| Compound | Space group | Functional | Remark | Formation enthalpy [eV atom⁻¹] | lab value |
|---|---|---|---|---|---|
| Au2SbO3 | C2/m | r²SCAN+rVV10 | - | -0.83 | - |
| CeYAl₂O₆ | Imm2, orthorhombic | r²SCAN+U | - | -3.68 | - |
| Cu₂MnTe₃ | Imm2, orthorhombic | r²SCAN | - | -0.20 | - |
| Mn2SiSe4 | Pnma | r²SCAN | - | -0.76 | - |
| ReO3-type scandium(III) fluoride | - | r²SCAN | - | -4.26 | formation enthalpy -1629.2 kJ/mol, or -4.2214 eV/atom (298 K) |
| Mg₂NiNb₂O₈ | C2/c, monoclinic | r²SCAN+U | - | -2.78 | - |
| MoSb₂S | C2/m, monoclinic | r²SCAN | - | -0.40 | - |
| ZrAlB₄ | P6/mmm, hexagonal | r²SCAN | - | -0.48 | - |
| Y₂Pt₄Ga₃Al | P-4m2, tetragonal | r²SCAN | - | -1.09 | - |
| Ag2Sn3PbAs6 | P1 | r²SCAN+rVV10 | doubtful: it includes the strain energy of another functional's geometry | 0.01 | - |
| scandium oxide bromide | P2₁3, cubic | r²SCAN+D4 | - | -2.87 | - |
| Cd2InSbTe2 | Imm2 | r²SCAN | - | -0.44 | - |
| YTlSnI₆ | P312, trigonal | MS-PBEl | - | -1.01 | - |
| NdMnGe | P4/nmm, tetragonal | r²SCAN | not the ground state; doubtful | -0.56 | - |
| Bi₃AsTe₆ | R3m, rhombohedral | r²SCAN-L | doubtful: it includes the strain energy of another functional's geometry | -0.18 | - |
| matlockite-type CaIF | - | r²SCAN+rVV10 | - | -3.09 | - |
| Hf₃Zr₃PtCu | R3, rhombohedral | HSE06 | - | -0.23 | - |
| caesium silver bismuth chloride double perovskite | Fm-3m, cubic | r²SCAN+D4 | - | -1.62 | - |
| Sr₆YAl(BO₃)₆ | R-3, rhombohedral | r²SCAN | - | -3.15 | - |
| Ti₂NiSi₂ | P4/mbm, tetragonal | r²SCAN | - | -0.76 | - |
| CmI₂Br | C2/m, monoclinic | r²SCAN+rVV10 | - | -1.68 | - |
| SrMg2PtPb | I4mm | BEEF-vdW | doubtful: it includes the strain energy of another functional's geometry | -0.50 | - |
| B3ON2F | Pnnm | r²SCAN+rVV10 | - | -1.97 | - |
| PrY₃H₆ | P-3m1, trigonal | r²SCANh | - | -0.72 | - |
| Ba₂PbInO₆ | Fm-3m, cubic | r²SCAN+rVV10 | - | -2.03 | - |
| Rb₃ReO₅ | P2₁, monoclinic | r²SCAN | - | -1.94 | - |
| Zr₂Cu₂In | P4₂/mnm, tetragonal | r²SCAN | - | -0.34 | - |
| NiO₂F | C222₁, orthorhombic | optB86b-vdW | doubtful: it includes the strain energy of another functional's geometry | -0.89 | - |
| Ba₂Ag₅Ga₄ | C2/m, monoclinic | r²SCAN | - | -0.21 | - |
| L21 Ru₂MnGa | - | BEEF-vdW | - | -0.27 | - |
| Ta₄NiGa | I422, tetragonal | r²SCAN | - | -0.25 | - |
| Tl₃Nd₂PmSe₆ | C2/m, monoclinic | r²SCAN+rVV10 | - | -1.59 | - |